## MgV4Co5 (P4/mmm)
DFT (r2SCAN) results
remark: doubtful; another spin order may be lower
magnetic moment: 7.17 μB per formula unit

## CuGeSiP₃ (Cm)
r²SCAN+rVV10 results
total magnetic moment per formula unit: 0.00 μB

## CaTa₄O₁₁ (P6₃22)
DFT (r2SCAN) results
total magnetization per formula unit: 0.00 Bohr magnetons

## LaTiS3 (Pnma)
DFT (r2SCAN) results
magnetic moment: 0.00 μB/formula unit

## Sc₃Mg₂Hf₂Al₁₃ (P4/mmm)
DFT (r2SCAN) results
magnetic moment: 0.00 μB/formula unit

## KAg₃GaTa₃O₁₂ (P2₁/m)
DFT (r2SCAN) results
magnetic moment: 2.0 μB/formula unit

## K2NaCuF6 (Fm-3m)
MS1 results
remark: other calculations of this phase find no net moment
M_tot: 2.0 μB per formula unit

## Zr₂Ag₂Al (I4/mmm)
DFT (r2SCAN) results
magnetic moment: 0.00 μB per formula unit

## HfIr₂ (Fd3̄m)
DFT (PBE) results
magnetic moment per formula unit: 0.00 μB

## Nd2SbO2 (I4/mmm)
DFT (r2SCAN) results
remark: 4f moments left out
total magnetization per formula unit: 0.00 Bohr magnetons

## Pb₃Bi₂Te₆ (C2/m)
r²SCANh results
magnetic moment per formula unit: 0.00 μB

## KNaMgSnSe₄ (P4̄2c)
r²SCAN+rVV10 results
magnetic moment per formula unit: 0.00 μB

## Gd₂Os (Fm3̄m)
r²SCAN+rVV10 results
net moment: 0.00 μB/formula unit

## Ti₃Cu₄ (I4/mmm)
SOGGA results
total spin moment: 0.34 μB/formula unit

## Mn₁₃Fe₂ (P1̄)
DFT (r2SCAN) results
total spin moment: 0.00 μB/formula unit

## NaTlMnH₆ (F4̄3m)
DFT (PBEsol) results
remark: not the ground state
total spin moment: 3.00 μB per formula unit

## NiPtS₂ (P4₂/m)
DFT (r2SCAN) results
total magnetization per formula unit: 0.00 Bohr magnetons

## Ba2GeAs2 (P21/c)
DFT (r2SCAN) results
net magnetic moment: 0.00 μB/formula unit

## SrBaRu₂O₆ (Fm3̄m)
DFT (PBE) results
remark: doubtful; another spin order may be lower
magnetic moment: 3.57 μB per formula unit

## BiZnO3 (R3)
hybrid DFT (HSE06) results
magnetic moment: 0.00 μB per formula unit

## ZnAl2S4 (I-4)
DFT (r2SCAN) results
net magnetic moment: 0.00 μB per formula unit

## Cu₅Ge (R32)
optB86b-vdW results
total magnetic moment per formula unit: 0.00 μB

## double perovskite barium nickel tungstate
DFT (r2SCAN) results
M_tot: 0.00 μB per formula unit

## ReFe₂Si (Fm3̄m)
DFT (r2SCAN) results
remark: another spin order may be lower
total magnetic moment per formula unit: 2.83 μB